Calculated properties

Within DFT-r2SCAN, chromium(III) chloride (Pm-3m, no. 221) (remark: not the ground state) is found to have a net moment of 3.01 μB/formula unit. Within DFT-r2SCAN, MnCoAs2 (P-6m2, no. 187) is found to have a total spin moment of 4.4 μB per formula unit. Within r2SCAN+rVV10, Li2MnSe2 (Fdd2) is found to have a magnetic moment of 0.00 μB per formula unit. Within r2SCAN+U, Na2Ni3O5 (P-1) is found to have a net magnetic moment of 0.00 μB per formula unit. Sc12Co6Ga (Im-3, no. 204) was studied in DFT-r2SCAN, where its net magnetic moment equals 0.89 μB per formula unit. zirconium monochloride (P-3m1, no. 164) was studied in r2SCAN+rVV10 (remark: the magnetic order is undecided), where its magnetic moment equals 0.1 μB/formula unit. Within vdW-DF2, CrFe3PtNi (Pm) (remark: doubtful; another spin order may be lower) is found to have a total magnetic moment of 5.23 μB/formula unit. Within r2SCAN+rVV10, CdAu2I4 (I41/a, no. 88) is found to have a total spin moment of 0.00 μB/formula unit. MgMnSnF6 (P312, no. 149) was studied in r2SCAN+U, where its total magnetic moment equals 5.00 μB/formula unit. Within DFT-PBE, FeCoPd2 (F-43m) (remark: another spin order may be lower) is found to have a magnetic moment of 5.41 μB per formula unit. Ni2Rh4Zn (C2/m, no. 12) was studied in DFT-r2SCAN, where its magnetic moment equals 3.66 μB per formula unit. Within DFT-r2SCAN, Sr2NiMnO5 (P4/mmm, no. 123) is found to have a net magnetic moment per formula unit of 0.00 μB.